First-principles data

According to optB86b-vdW, Nb5Zn (P-62m) has a unit cell volume of 106.6 Å³ and a number of formula units Z of 1. At the PBEsol level, Ba2HfPdO6 (No. 225) shows a unit cell volume of 532.3 Å³ and a number of formula units Z of 4.